Li4NiFeSc4O10 (C2/c, No. 15), neutral Ni vacancy (V_Ni) / r2SCAN+U / ΔM_tot per vacancy 4 μB
YBi4Te7 (P-3m1), neutral Bi vacancy / r2SCAN+rVV10 / ΔM_tot per vacancy 0.00 μB
ZnAlSe2 (P-3m1), neutral Zn vacancy / r2SCAN+rVV10 / ΔM_tot per vacancy 0.00 μB
Li2Mn2Si2O7 (Ama2, No. 40), neutral O vacancy (V_O) / r2SCAN+U / ΔM_tot per vacancy 0.00 μB
Ti3AsN (Cmcm, No. 63), neutral N vacancy (V_N) / DFT-r2SCAN / ΔM_tot per vacancy 0.00 μB
Mn2Sc2O7 (Fd-3m), neutral O vacancy / DFT-r2SCAN / ΔM_tot per vacancy 2 μB
Ba3BiO5 (C2, No. 5), neutral Ba vacancy (V_Ba) / r2SCAN+rVV10 / ΔM_tot per vacancy 0.00 μB
Cu4Mo5O17 (P-1), neutral O vacancy / DFT-r2SCAN / ΔM_tot per vacancy 0.00 μB
Hf4SbO6(AsO4)3 (Cm, No. 8), neutral O vacancy (V_O) / DFT-r2SCAN / ΔM_tot per vacancy 0.00 μB
La4Zn2TaVO12 (P-1), neutral Zn vacancy / r2SCAN+U / ΔM_tot per vacancy -2 μB
InSiSe3 (P-31m, No. 162), neutral Se vacancy (V_Se) / HSE06+D3 / ΔM_tot per vacancy 0.00 μB
Zn25Be2S26 (Imm2, No. 44), neutral Zn vacancy (V_Zn) / DFT-r2SCAN / ΔM_tot per vacancy 0.00 μB